DFT results

Compound, Space group, Theory, Conventional cell volume [Å³], Number of formula units Z
copper gallium aluminum telluride Cu2GaAlTe4, No. 82, PET-OMat-S (machine-learned potential), 449.5, 2